Calculated properties

In₂NP (space group Cm, no. 8), point defect O_P (site 3 of 3), 1 in 9 | r²SCAN+D3(BJ)-ATM | ΔE_sub -1.99 eV
Ta2Si (space group I4/mcm), Be substituting for Si, 1 in 8 | r²SCAN | ΔE_sub 0.61 eV